We ran DFT-r2SCAN on KNiO2 (space group P-1) and found that its cell volume V is 353.5 Å³ and its number of formula units Z is 6.

We ran r2SCAN+rVV10 on TbTeI (space group Pmmn) and found that its cell volume V (6 atoms) is 229.0 Å³.

We ran PBEsol+SOC on BiTl (space group Pm-3m) and found that its cell volume V is 60.29 Å³ and its number of atoms in the cell is 2.

When ordered Sn0.6Si0.3Ge0.1 (space group R3m) is calculated with DFT (LDA), the cell volume V (hexagonal axes) is 824.2 Å³ and the number of atoms in the cell is 30.

We ran DFT-HSE06 on stannous sulfate (SnSO4) (space group Pnma) and found that its cell volume V (Z = 4) is 392.9 Å³.

When MoNa4Se5 (space group P-1) is calculated with DFT-r2SCAN, the cell volume V (Z = 4) is 1112 Å³ and the volume per atom is 27.80 Å³.

When Sc6AsSe3S2 (space group C2/m) is calculated with DFT-r2SCAN, the cell volume V (24 atoms) is 468.5 Å³.

We ran r2SCAN+rVV10 on Mg2ScS3 (space group P-3m1) and found that its cell volume V is 105.0 Å³ and its number of atoms in the cell is 6.

When Li2NbBiO6 (space group R3) is calculated with r2SCAN+rVV10, the cell volume V (hexagonal axes) is 348.5 Å³, the number of atoms in the cell is 30 and the volume per atom is 11.62 Å³.

When Li4Ba2Ca2Sb3As (space group Cm) is calculated with MACE-MPA-0 (machine-learned potential), the cell volume V (24 atoms) is 645.3 Å³ and the volume per atom is 26.89 Å³.

When AlGaSe3 (space group Cm) is calculated with MACE-MPA-0 (machine-learned potential), the cell volume V (Z = 4) is 462.4 Å³.

When Ba3NF3 (space group P21/m) is calculated with r2SCANh, the cell volume V (14 atoms) is 317.9 Å³.

When CoFe5Hf6 (space group Immm) is calculated with DFT-r2SCAN, the cell volume V is 369.7 Å³ and the number of formula units Z is 2.

When Be4ZnCd3S2Te6 (space group Fmm2) is calculated with DFT-PBEsol, the cell volume V is 1579 Å³ and the number of formula units Z is 4.

When zinc silicon nitride (ZnSiN2) (space group R-3m) is calculated with DFT-PBEsol, the cell volume V (hexagonal axes, 12 atoms) is 102.7 Å³.

We ran HSE12s+SOC on Zn2Rh3Sb (space group P-3m1) and found that its cell volume V (Z = 1) is 86.10 Å³.

When Rb2Se3 (space group Cmc21) is calculated with DFT-r2SCAN, the cell volume V is 689.8 Å³ and the number of formula units Z is 4.

When Li3NaK4S2Se2 (space group Fmm2) is calculated with DFT (LDA), the cell volume V is 1071 Å³, the number of formula units Z is 4 and the volume per atom is 22.32 Å³.

When PtRu (space group P4/mmm) is calculated with DFT (LDA), the cell volume V (2 atoms) is 27.89 Å³ and the volume per atom is 13.95 Å³.

When Mn3Al4 (space group Immm) is calculated with revTPSS, the cell volume V (Z = 2) is 182.6 Å³ and the volume per atom is 13.04 Å³.

When YSc2N3 (space group P-3m1) is calculated with r2SCAN+rVV10, the cell volume V (6 atoms) is 74.28 Å³.

We ran r2SCAN+rVV10 on Sm2Hg2W3O16Se (space group P1) and found that its cell volume V is 374.9 Å³, its number of formula units Z is 1 and its volume per atom is 15.62 Å³.

We ran DFT-PBEsol on RuNbSr2O6 (space group I4/m) and found that its cell volume V (20 atoms) is 247.2 Å³ and its volume per atom is 12.36 Å³.

When PtZrGe (space group F-43m) is calculated with MACE-MPA-0 (machine-learned potential), the cell volume V is 237.8 Å³ and the number of atoms in the cell is 12.